Calculated properties

With HSE06 + spin-orbit coupling, we obtain for holes in the valence band of Bi4In2S9 (P-3c1) a Seebeck coefficient at room temperature and a carrier concentration of 1e+18 cm⁻³ of 433 uV/K and a Seebeck coefficient at room temperature and a carrier concentration of 1e+19 cm⁻³ of 242 uV/K. With r²SCAN + spin-orbit coupling, we obtain for electrons in ZnHfN2 (I-42d) a Seebeck coefficient at room temperature and a carrier concentration of 1e+18 cm⁻³ of -438 uV/K, a Seebeck coefficient at room temperature and a carrier concentration of 1e+19 cm⁻³ of -244 uV/K, a Seebeck coefficient at room temperature and a carrier concentration of 1e+20 cm⁻³ of -85 uV/K and a Seebeck coefficient at room temperature and a carrier concentration of 1e+21 cm⁻³ of -29 uV/K. With r²SCAN + spin-orbit coupling, we obtain for holes in BaYAgSe3 (Cmcm) a Seebeck coefficient at room temperature and a carrier concentration of 1e+18 cm⁻³ of 429 uV/K, a Seebeck coefficient at room temperature and a carrier concentration of 1e+19 cm⁻³ of 241 uV/K, a Seebeck coefficient at room temperature and a carrier concentration of 1e+20 cm⁻³ of 110 uV/K and a Seebeck coefficient at room temperature and a carrier concentration of 1e+21 cm⁻³ of 36 uV/K. With HSE06 + spin-orbit coupling, we obtain for holes in the valence band of BiAsSe3 (P2_1/m) a Seebeck coefficient at room temperature and a carrier concentration of 1e+18 cm⁻³ of 414 uV/K, a Seebeck coefficient at room temperature and a carrier concentration of 1e+19 cm⁻³ of 224 uV/K and a Seebeck coefficient at room temperature and a carrier concentration of 1e+20 cm⁻³ of 76 uV/K. Calculations on electrons in InPS4 (I-4) with r²SCAN + spin-orbit coupling yield a Seebeck coefficient at room temperature and a carrier concentration of 1e+18 cm⁻³ of -492 uV/K, a Seebeck coefficient at room temperature and a carrier concentration of 1e+19 cm⁻³ of -309 uV/K, a Seebeck coefficient at room temperature and a carrier concentration of 1e+20 cm⁻³ of -171 uV/K and a Seebeck coefficient at room temperature and a carrier concentration of 1e+21 cm⁻³ of -65 uV/K. Calculations on electrons in MgZnSe2 (Pmc21) with r²SCAN + spin-orbit coupling yield a Seebeck coefficient at room temperature and a carrier concentration of 1e+18 cm⁻³ of -276 uV/K, a Seebeck coefficient at room temperature and a carrier concentration of 1e+19 cm⁻³ of -108 uV/K and a Seebeck coefficient at room temperature and a carrier concentration of 1e+20 cm⁻³ of -28 uV/K. With HSE06 + spin-orbit coupling, we obtain for holes in the valence band of Ca3Al2As4 (C2/c) a Seebeck coefficient at room temperature and a carrier concentration of 1e+18 cm⁻³ of 364 uV/K, a Seebeck coefficient at room temperature and a carrier concentration of 1e+19 cm⁻³ of 179 uV/K and a Seebeck coefficient at room temperature and a carrier concentration of 1e+20 cm⁻³ of 57 uV/K. With HSE06 + spin-orbit coupling, we obtain for electron transport in Ca3C3Se (P-6m2) a Seebeck coefficient at room temperature and a carrier concentration of 1e+18 cm⁻³ of -657 uV/K, a Seebeck coefficient at room temperature and a carrier concentration of 1e+19 cm⁻³ of -459 uV/K, a Seebeck coefficient at room temperature and a carrier concentration of 1e+20 cm⁻³ of -266 uV/K and a Seebeck coefficient at room temperature and a carrier concentration of 1e+21 cm⁻³ of -100 uV/K. With HSE06 + spin-orbit coupling, we obtain for holes in the valence band of Sc3O3(PO4) (R3m) a Seebeck coefficient at room temperature and a carrier concentration of 1e+18 cm⁻³ of 740 uV/K, a Seebeck coefficient at room temperature and a carrier concentration of 1e+19 cm⁻³ of 542 uV/K, a Seebeck coefficient at room temperature and a carrier concentration of 1e+20 cm⁻³ of 344 uV/K and a Seebeck coefficient at room temperature and a carrier concentration of 1e+21 cm⁻³ of 153 uV/K. Calculations on holes in the valence band of ordered CuGaSe0.5S1.5 (C2) with HSE06 + spin-orbit coupling yield a Seebeck coefficient at room temperature and a carrier concentration of 1e+18 cm⁻³ of 488 uV/K, a Seebeck coefficient at room temperature and a carrier concentration of 1e+19 cm⁻³ of 299 uV/K, a Seebeck coefficient at room temperature and a carrier concentration of 1e+20 cm⁻³ of 153 uV/K and a Seebeck coefficient at room temperature and a carrier concentration of 1e+21 cm⁻³ of 69 uV/K. Calculations on holes in the valence band of Ba5Si8O21 (C2/c) with r²SCAN + spin-orbit coupling (remark: The holes are so heavy that they may hop rather than move in bands, which the calculation assumes) yield a Seebeck coefficient at room temperature and a carrier concentration of 1e+18 cm⁻³ of 702 uV/K, a Seebeck coefficient at room temperature and a carrier concentration of 1e+19 cm⁻³ of 503 uV/K, a Seebeck coefficient at room temperature and a carrier concentration of 1e+20 cm⁻³ of 304 uV/K and a Seebeck coefficient at room temperature and a carrier concentration of 1e+21 cm⁻³ of 102 uV/K. Calculations on holes in the valence band of TlC3H2Se (P-1) with r²SCAN + spin-orbit coupling yield a Seebeck coefficient at room temperature and a carrier concentration of 1e+18 cm⁻³ of 582 uV/K, a Seebeck coefficient at room temperature and a carrier concentration of 1e+19 cm⁻³ of 385 uV/K, a Seebeck coefficient at room temperature and a carrier concentration of 1e+20 cm⁻³ of 198 uV/K and a Seebeck coefficient at room temperature and a carrier concentration of 1e+21 cm⁻³ of 52 uV/K. Calculations on holes in CaScO(AsO4) (C2/c) with r²SCAN + spin-orbit coupling yield a Seebeck coefficient at room temperature and a carrier concentration of 1e+18 cm⁻³ of 716 uV/K, a Seebeck coefficient at room temperature and a carrier concentration of 1e+19 cm⁻³ of 517 uV/K, a Seebeck coefficient at room temperature and a carrier concentration of 1e+20 cm⁻³ of 320 uV/K and a Seebeck coefficient at room temperature and a carrier concentration of 1e+21 cm⁻³ of 120 uV/K. With r²SCAN + spin-orbit coupling, we obtain for electrons in La3GaO6 (Cmc21) a Seebeck coefficient at room temperature and a carrier concentration of 1e+18 cm⁻³ of -440 uV/K, a Seebeck coefficient at room temperature and a carrier concentration of 1e+19 cm⁻³ of -247 uV/K, a Seebeck coefficient at room temperature and a carrier concentration of 1e+20 cm⁻³ of -90 uV/K and a Seebeck coefficient at room temperature and a carrier concentration of 1e+21 cm⁻³ of -22 uV/K. Calculations on electrons in K3B6O10Cl (R3m) with HSE06 + spin-orbit coupling yield a Seebeck coefficient at room temperature and a carrier concentration of 1e+18 cm⁻³ of -413 uV/K, a Seebeck coefficient at room temperature and a carrier concentration of 1e+19 cm⁻³ of -222 uV/K and a Seebeck coefficient at room temperature and a carrier concentration of 1e+20 cm⁻³ of -73 uV/K. Calculations on holes in the valence band of SrGa2O4 (P2_1/c) with HSE06 + spin-orbit coupling (remark: The holes are so heavy that they may hop rather than move in bands, which the calculation assumes) yield a Seebeck coefficient at room temperature and a carrier concentration of 1e+18 cm⁻³ of 740 uV/K, a Seebeck coefficient at room temperature and a carrier concentration of 1e+19 cm⁻³ of 542 uV/K, a Seebeck coefficient at room temperature and a carrier concentration of 1e+20 cm⁻³ of 342 uV/K and a Seebeck coefficient at room temperature and a carrier concentration of 1e+21 cm⁻³ of 130 uV/K. Calculations on electrons in SrHfO3 (Pnma) with r²SCAN + spin-orbit coupling yield a Seebeck coefficient at room temperature and a carrier concentration of 1e+18 cm⁻³ of -499 uV/K, a Seebeck coefficient at room temperature and a carrier concentration of 1e+19 cm⁻³ of -306 uV/K, a Seebeck coefficient at room temperature and a carrier concentration of 1e+20 cm⁻³ of -140 uV/K and a Seebeck coefficient at room temperature and a carrier concentration of 1e+21 cm⁻³ of -48 uV/K. With r²SCAN + spin-orbit coupling, we obtain for electron transport in Ag2SiS3 (P2_1/c) a Seebeck coefficient at room temperature and a carrier concentration of 1e+18 cm⁻³ of -327 uV/K, a Seebeck coefficient at room temperature and a carrier concentration of 1e+19 cm⁻³ of -147 uV/K and a Seebeck coefficient at room temperature and a carrier concentration of 1e+20 cm⁻³ of -40 uV/K. Calculations on holes in GeO2 (C2) with r²SCAN + spin-orbit coupling (remark: The holes are so heavy that they may hop rather than move in bands, which the calculation assumes) yield a Seebeck coefficient at room temperature and a carrier concentration of 1e+18 cm⁻³ of 730 uV/K, a Seebeck coefficient at room temperature and a carrier concentration of 1e+19 cm⁻³ of 532 uV/K, a Seebeck coefficient at room temperature and a carrier concentration of 1e+20 cm⁻³ of 336 uV/K and a Seebeck coefficient at room temperature and a carrier concentration of 1e+21 cm⁻³ of 160 uV/K. Calculations on electron transport in Sr3In5 (Cmcm) with r²SCAN + spin-orbit coupling (remark: The undoped crystal's own electrons and holes change the coefficient by 10 μV/K or more up to 10²¹ per cm³ at 300 K, up to 10²¹ at 600 K and up to 10²¹ at 900 K, and the second set's often at heavier doping and lower temperature too. Those values, of which some even have their sign reversed, hang on the overlap, and on giving electrons and holes the same relaxation time. r2SCAN can close a real gap. HSE06 gives these bands no gap) yield a Seebeck coefficient at room temperature and a carrier concentration of 1e+18 cm⁻³ of 6 uV/K, a Seebeck coefficient at room temperature and a carrier concentration of 1e+19 cm⁻³ of 6 uV/K, a Seebeck coefficient at room temperature and a carrier concentration of 1e+20 cm⁻³ of 6 uV/K and a Seebeck coefficient at room temperature and a carrier concentration of 1e+21 cm⁻³ of 13 uV/K. With r²SCAN + spin-orbit coupling, we obtain for holes in La2W2O9 (P-1) a Seebeck coefficient at room temperature and a carrier concentration of 1e+18 cm⁻³ of 662 uV/K, a Seebeck coefficient at room temperature and a carrier concentration of 1e+19 cm⁻³ of 463 uV/K, a Seebeck coefficient at room temperature and a carrier concentration of 1e+20 cm⁻³ of 267 uV/K and a Seebeck coefficient at room temperature and a carrier concentration of 1e+21 cm⁻³ of 81 uV/K. With HSE06 + spin-orbit coupling, we obtain for electron transport in BaTiO3 (P2_1/m) a Seebeck coefficient at room temperature and a carrier concentration of 1e+18 cm⁻³ of -444 uV/K, a Seebeck coefficient at room temperature and a carrier concentration of 1e+19 cm⁻³ of -250 uV/K, a Seebeck coefficient at room temperature and a carrier concentration of 1e+20 cm⁻³ of -96 uV/K and a Seebeck coefficient at room temperature and a carrier concentration of 1e+21 cm⁻³ of -58 uV/K. Calculations on electron transport in BaBi2O4 (R-3m) with HSE06 + spin-orbit coupling yield a Seebeck coefficient at room temperature and a carrier concentration of 1e+18 cm⁻³ of -716 uV/K, a Seebeck coefficient at room temperature and a carrier concentration of 1e+19 cm⁻³ of -518 uV/K, a Seebeck coefficient at room temperature and a carrier concentration of 1e+20 cm⁻³ of -321 uV/K and a Seebeck coefficient at room temperature and a carrier concentration of 1e+21 cm⁻³ of -135 uV/K. With r²SCAN + spin-orbit coupling, we obtain for holes in the valence band of alpha-SnS (remark: The undoped crystal's own electrons and holes change the coefficient by 10 μV/K or more up to 10¹⁸ per cm³ at 600 K and up to 10¹⁹ at 900 K, and the second set's often at heavier doping and lower temperature too. Those values hang on the gap, and on giving electrons and holes the same relaxation time. r2SCAN usually makes a gap too narrow. HSE06 gives these bands a gap of 0.66 eV) a Seebeck coefficient at room temperature and a carrier concentration of 1e+18 cm⁻³ of 405 uV/K, a Seebeck coefficient at room temperature and a carrier concentration of 1e+19 cm⁻³ of 214 uV/K, a Seebeck coefficient at room temperature and a carrier concentration of 1e+20 cm⁻³ of 75 uV/K and a Seebeck coefficient at room temperature and a carrier concentration of 1e+21 cm⁻³ of 17 uV/K. Calculations on electron transport in CsBePO4 (Pnma) with r²SCAN + spin-orbit coupling yield a Seebeck coefficient at room temperature and a carrier concentration of 1e+18 cm⁻³ of -403 uV/K, a Seebeck coefficient at room temperature and a carrier concentration of 1e+19 cm⁻³ of -212 uV/K and a Seebeck coefficient at room temperature and a carrier concentration of 1e+20 cm⁻³ of -69 uV/K. Calculations on electron transport in tetragonal CaCl2 with r²SCAN + spin-orbit coupling yield a Seebeck coefficient at room temperature and a carrier concentration of 1e+18 cm⁻³ of -490 uV/K, a Seebeck coefficient at room temperature and a carrier concentration of 1e+19 cm⁻³ of -294 uV/K, a Seebeck coefficient at room temperature and a carrier concentration of 1e+20 cm⁻³ of -124 uV/K and a Seebeck coefficient at room temperature and a carrier concentration of 1e+21 cm⁻³ of -62 uV/K. Calculations on holes in the valence band of ordered Ba0.75Sr0.25MoO4 (P1) with r²SCAN + spin-orbit coupling (remark: The holes are so heavy that they may hop rather than move in bands, which the calculation assumes) yield a Seebeck coefficient at room temperature and a carrier concentration of 1e+18 cm⁻³ of 745 uV/K, a Seebeck coefficient at room temperature and a carrier concentration of 1e+19 cm⁻³ of 546 uV/K, a Seebeck coefficient at room temperature and a carrier concentration of 1e+20 cm⁻³ of 349 uV/K and a Seebeck coefficient at room temperature and a carrier concentration of 1e+21 cm⁻³ of 160 uV/K. With HSE06 + spin-orbit coupling, we obtain for electron transport in KAs4O6I (P6/mmm) a Seebeck coefficient at room temperature and a carrier concentration of 1e+18 cm⁻³ of -481 uV/K, a Seebeck coefficient at room temperature and a carrier concentration of 1e+19 cm⁻³ of -291 uV/K, a Seebeck coefficient at room temperature and a carrier concentration of 1e+20 cm⁻³ of -144 uV/K and a Seebeck coefficient at room temperature and a carrier concentration of 1e+21 cm⁻³ of -45 uV/K. With r²SCAN + spin-orbit coupling, we obtain for electron transport in ordered Cd0.25Zn0.75Se (P-4m2) a Seebeck coefficient at room temperature and a carrier concentration of 1e+18 cm⁻³ of -227 uV/K, a Seebeck coefficient at room temperature and a carrier concentration of 1e+19 cm⁻³ of -78 uV/K and a Seebeck coefficient at room temperature and a carrier concentration of 1e+20 cm⁻³ of -22 uV/K. With r²SCAN + spin-orbit coupling, we obtain for holes in the valence band of SrGaF5 (C2/c) (remark: The holes are so heavy that they may hop rather than move in bands, which the calculation assumes) a Seebeck coefficient at room temperature and a carrier concentration of 1e+18 cm⁻³ of 819 uV/K, a Seebeck coefficient at room temperature and a carrier concentration of 1e+19 cm⁻³ of 621 uV/K, a Seebeck coefficient at room temperature and a carrier concentration of 1e+20 cm⁻³ of 423 uV/K and a Seebeck coefficient at room temperature and a carrier concentration of 1e+21 cm⁻³ of 228 uV/K. Calculations on electron transport in PdSb2F12 (P-1) with HSE06 + spin-orbit coupling (remark: The electrons are so heavy that they may hop rather than move in bands, which the calculation assumes) yield a Seebeck coefficient at room temperature and a carrier concentration of 1e+18 cm⁻³ of -752 uV/K, a Seebeck coefficient at room temperature and a carrier concentration of 1e+19 cm⁻³ of -553 uV/K, a Seebeck coefficient at room temperature and a carrier concentration of 1e+20 cm⁻³ of -354 uV/K and a Seebeck coefficient at room temperature and a carrier concentration of 1e+21 cm⁻³ of -150 uV/K. Calculations on holes in the valence band of AlSiSe (R-3m) with r²SCAN + spin-orbit coupling yield a Seebeck coefficient at room temperature and a carrier concentration of 1e+18 cm⁻³ of 477 uV/K, a Seebeck coefficient at room temperature and a carrier concentration of 1e+19 cm⁻³ of 282 uV/K, a Seebeck coefficient at room temperature and a carrier concentration of 1e+20 cm⁻³ of 108 uV/K and a Seebeck coefficient at room temperature and a carrier concentration of 1e+21 cm⁻³ of 38 uV/K.